{"formula": "osarsite (OsAsS)", "sg": "P21/c", "xc": "PET-OMAD-S (machine-learned potential)", "bulk modulus K [GPa]": 168}
{"formula": "HfCo2PdSi4", "sg": "Pm", "case": "ε_biax = -1.5% in the (010) plane", "xc": "DFT (r2SCAN)", "cell volume per atom [Å3/atom]": 13}
{"formula": "K3FeIF5", "sg": "P4/m", "xc": "r2SCAN+U", "largest local moment [μB]": 3.90, "net magnetization [T]": 0.00, "ferromagnetic stabilization energy relative to the lowest competing magnetic order [meV per magnetic atom]": -108}
{"formula": "ordered In0.5Al0.5P", "sg": "P-4m2", "case": "-1.6% strain applied along the [110] axis", "xc": "hybrid DFT (HSE06)", "theoretical energy gap [eV]": 2.1, "observed": "In0.5Al0.5P (alloy, F-43m): smallest direct gap = 2.61 eV (film, 6e+17 carriers per cm³, p-type cladding layer in laser structure, photoreflectance)"}
{"formula": "2H-SnS2", "sg": "P-3m1", "case": "-0.75% strain applied along the [1-100] axis", "xc": "PBE+D3(BJ)", "mean lateral strain ε_lat [%]": 0.225}
{"formula": "CsGeTaS5", "sg": "P1", "xc": "r2SCAN, of the electrons alone, at long wavelengths", "Δn": 0.659, "index of refraction": 2.414}
{"formula": "LuWN3", "sg": "Pna21", "xc": "r2SCAN+rVV10", "crystal density [g/cm³]": 11.51, "energy relative to the most stable decomposition products [meV per atom]": -55, "cohesive energy [eV atom⁻¹]": 6.71}
{"formula": "NaGdHgF6", "sg": "P3", "xc": "DFT (r2SCAN)", "cell volume per atom [Å3/atom]": 13}